Simulation summary

Sn3CuO4 (#99) by rev-vdW-DF2 => volume of the unit cell 134.0 Å³, number of formula units Z 1
B20 cobalt monosilicide (#198) by PET-OMat-S (machine-learned potential) => volume of the conventional unit cell 86.87 Å³, number of atoms in the cell 8
PdHfSi (#62) by DFT (PBEsol) => unit cell volume (Z = 4) 188.8 Å³, volume per atom 15.73 Å³
B2 AuZn (Pm-3m) by vdW-DF => volume of the unit cell (Z = 1) 34.56 Å³
rutile-type tungsten dioxide by DFT (PBEsol) => unit cell volume 65.46 Å³, number of formula units Z 2
SnSiO4 (#9) by optB88-vdW => conventional cell volume 386.6 Å³, number of formula units Z 4, volume per atom 16.11 Å³
titanium dioxide-II by DFT (PBEsol) => unit cell volume 122.0 Å³, number of atoms in the cell 12, volume per atom 10.17 Å³
Mn2Ge (#189) by r2SCAN meta-GGA => conventional cell volume (Z = 3) 127.0 Å³
CuLi8N3 (#12) by r2SCAN meta-GGA => cell volume V 257.0 Å³, number of formula units Z 2, volume per atom 10.71 Å³
Lu5Se4P (#139) by r2SCAN+D3(BJ) => volume of the unit cell 431.1 Å³, number of atoms in the cell 20
Y2N (#141) by vdW-DF-cx => conventional cell volume 242.4 Å³, number of atoms in the cell 12
Cr2VO6 (P-1) by r2SCAN+U => volume of the unit cell 206.6 Å³, number of formula units Z 2